[r²SCAN] tetragonal Ti₃CrCo₂ [#123]: reflectance at 450 nm = 56 %, reflectance at 550 nm = 53 %, reflectance at 633 nm = 49 %, reflectance at 650 nm = 48 %
[r2SCAN+rVV10] (100) orthorhombic Cs₂CdPb surface [#63]: surface energy γ = 0.23 J/m^2